First-principles data

We ran r²SCAN on Cr1 Hf1 N2 (R-3m) and found that its Cr local moment is 2.08 μ_B and its Hf local moment is -0.12 μ_B.
When Lu(Sn) in L12 Pd3Sn (12.5% Lu-doped) is calculated with HSE06, the calculated HOMO-LUMO gap is 0.000 eV.
When Pd5 Te6 (C2/m) is calculated with r²SCAN, the reflectance at 450 nm is 60 %, the reflectance at 550 nm is 76 %, the reflectance at 633 nm is 80 % and the reflectance at 650 nm is 80 %.
When Ba1 Bi1 F7 Mg1 (P2_1/c) (at 300 kelvin) is calculated with r²SCAN, the lattice thermal conductivity along the a axis within a single 100 nm grain is 0.81 W/mK, the b-axis κph within one 100 nm crystallite is 0.93 W/mK and the phonon thermal conductivity in the c direction inside one 100 nm grain is 0.83 W/mK.